Computed values

## CaV2(PO4)3 (C2)
r2SCAN+U results
single-crystal elastic constant C11: 221 GPa
single-crystal elastic constant C12: 104 GPa
single-crystal elastic constant C13: 98.6 GPa
single-crystal elastic constant C22: 221 GPa
single-crystal elastic constant C23: 98.9 GPa
single-crystal elastic constant C33: 214 GPa

## Sc2Mg3Ag2Au (P-4m2)
DFT-r2SCAN results
shear elastic modulus: 33.6 GPa
Young's modulus of elasticity: 87.2 GPa
Poisson ratio: 0.30
density: 6.16 g cm⁻³
bulk modulus under hydrostatic loading: 72.2 GPa
elastic anisotropy index Aᵁ: 1.6

## V5Mn4Co (P4/mmm)
DFT-r2SCAN results
shear elastic modulus: 86.5 GPa
Young's modulus of elasticity: 204 GPa
Poisson ratio: 0.18
density: 6.88 g cm⁻³
bulk modulus under hydrostatic loading: 107 GPa
elastic anisotropy index Aᵁ: 0.06

## zinc tantalate (P321)
DFT-r2SCAN results
average frequency weighted by the Zn partial VDOS: 177 cm^-1
average frequency weighted by the Ta partial VDOS: 177 cm^-1
average frequency weighted by the O partial VDOS: 458 cm^-1

## Y2Zr2O5S2 (I4/mmm)
DFT-HSE06 results
calculated Eg^dir: 3.38 eV
calculated Eg^SOC: 3.34 eV

## ZnGeAs2 (100)/AlAs (100) heterointerface, fit 2
r2SCAN+rVV10 with dielectric-dependent hybrid r2SCAN band edges results
remark: not checked against measurements
VBM of the film relative to the substrate: 0.78 eV
CBM of the film relative to the substrate: -0.48 eV

## VW (Pm-3m)
DFT-r2SCAN results
incompressibility: 259 GPa

## CsRbK4Bi2 (P-6m2)
r2SCAN+rVV10 shifted to the HSE06 gap results
calculated onset energy in excess of the band gap Eg: 0.26 eV
direct absorption onset at α = 10 μm⁻¹: 1.56 eV
optical absorption coefficient for vertical transitions at a wavelength of 589 nm: 29 per μm
η_max of an ideal 0.5 μm thick solar cell (direct transitions only): 1.6 %

## La3Mg (Pm-3m)
DFT-r2SCAN results
cell volume per atom: 34 Å³ per atom

## C12H9ClN2O2Ru (P-1)
r2SCAN+rVV10 shifted to the HSE06 gap results
index of refraction at 589 nm for light polarized 38° from the c-axis: 1.66
refractive index at 589 nm for light polarized at 28° to b: 2.07
RI at 589 nm (vibration direction 30° from a): 2.19

## La2AlRhO6 (Fm-3m)
DFT-r2SCAN results
shear elastic modulus: 96.3 GPa
Young's modulus of elasticity: 250 GPa
Poisson ratio: 0.30
density: 7.25 g cm⁻³
bulk modulus under hydrostatic loading: 209 GPa
elastic anisotropy index Aᵁ: 0.55

## amorphous 10.6BaO-42.3Bi2O3-47.1SiO2 (mol%)
r2SCAN+rVV10 results
remark: a learned potential made the glass
Cahill-Pohl minimum thermal conductivity at 300 K: 0.52 W m⁻¹ K⁻¹
high-temperature minimum thermal conductivity (Cahill model): 0.54 W m⁻¹ K⁻¹
longitudinal sound velocity vl: 2.98 km s⁻¹
transverse sound velocity vt: 1.64 km s⁻¹

## Nb5Se4 (110) grown on Si3Ge (210) [diamond structure (310)]
r2SCAN+rVV10 results
shortest interatomic distance across the interface: 2.57 Å
interfacial dipole energy: -0.98 eV

## Rb3NaIrO6 (R-3c)
DFT-r2SCAN results
electric field gradient Vzz at Rb: -4.91 ×10²¹ V/m²
ηQ(Rb): 0.83
size of the Rb NMR quadrupolar coupling CQ: 15.8 MHz
highest NQR transition frequency for Rb: 8.79 MHz
electric field gradient Vzz at Na: -1.68 ×10²¹ V/m²
ηQ(Na): 0.00

## Li4Cl3Br (Pm-3m), (001) in-plane biaxial strain of +1.2%
DSH+SOC results
calculated bandgap energy: 8.8 eV

## Y4BiSb2Se (P2/m)
r2SCAN+rVV10 results
plasma frequency: 3.54 eV
r.m.s. Fermi speed: 7.44 ×10⁵ m/s
ρλ: 29.3 ×10⁻¹⁶ Ω m²
minimum plasma frequency: 3.52 eV
maximum plasma energy ħω_p: 3.55 eV
ρλ product along the best axis: 28.8 ×10⁻¹⁶ Ω m²

## Y2Cu3Al (Cm)
DFT-PBEsol results
D(E) averaged from about 0.2 eV below to about 0.2 eV above EF: 0.647 states/eV per atom
arithmetic mean of the Voigt and Reuss shear moduli: 27.79 GPa
E_Hill: 75.58 GPa
isotropically averaged Drude plasma energy: 3.480 eV
directionally averaged resistivity–mean free path product: 15.93 10⁻¹⁶ Ω m²
νH: 0.360

## Zr4BN (Cmmm)
DFT-r2SCAN results
cell volume per atom: 17 Å³ per atom

## NiMnTeO6 (P4_2nm)
DFT-HSE06 results
electronic part of the relative permittivity (εel): 6.10
n: 2.47
birefringence Δn: 0.163
sub-bandgap reflectance: 0.179
electronic polarizability: 13.9 Å³ per formula unit

## K2TbPuTe4 (P2/m)
r2SCAN+rVV10 results
average electron effective mass: 11.00 m_e

## Cu2InGaS4 (I-42m)
SG4 results
formation energy from the elements: -0.5 eV/atom

## SrAgP (P6_3/mmc), (11-20)-oriented surface, 4.4-Å-thick slab
DFT-r2SCAN results
surface ionisation energy: 3.5 eV

## Tl2Ti2O5 (C2/m)
r2SCAN shifted to the HSE06 gap results
index of refraction for b-polarized light (589 nm): 2.29
RI at 589 nm (vibration direction 41° from a): 2.31
index of refraction at 589 nm for light polarized 34° from the c-axis: 2.51

## Ti2Al3 (P4/m), (110) surface, 13.3 Å film
HSEsol results
work function φ: 3.8 eV

## K2WF7 (C2/c)
r2SCAN+U results
average Bader charge of K: 0.92 e
average Bader charge of W: 3.19 e
average Bader charge of F: -0.72 e

## w-boron monoarsenide
DFT-r2SCAN results
density: 5.21 g cm⁻³
cohesive energy Ec: 4.62 eV/atom
experiment: BAs (zincblende, F-43m): density = 5.22 g/cm³ (300 K)

## MgZrPd2Ag2In2 (P-4m2)
DFT-r2SCAN results
real part of the relative permittivity at 633 nm: -3.1
imaginary part of the dielectric function at 633 nm: 15

## alpha-gallium monotelluride, tellurium vacancy (VTe), 4i site at (0.34, 0, 0.32)
r2SCAN+rVV10 with HSE06 band edges results
PL FWHM (300 K, electron capture, initial charge 0): 0.27 eV

## KTl2BS3 (P2_1/m)
r2SCAN+rVV10 results
energy above the hull (EAH): 5 meV atom⁻¹
cohesive energy Ec: 3.78 eV/atom
density: 5.33 g cm⁻³
heat of formation with spin-orbit effects included: -0.717 eV/atom

## amorphous Ge14Sb23Se63
r2SCAN+rVV10 results
remark: a learned potential made the glass
density: 4.74 g cm⁻³

## Mg2GaSn3 (P4/mmm)
DFT-r2SCAN results
D(EF): 0.43 per eV per atom

## Li6YLuAs4 (C2/m), (100)-plane biaxial strain: +3%, cell clamped out of plane
DFT-PBEsol results
lowest zone-center optical phonon frequency (negative if imaginary): 75.41 cm^-1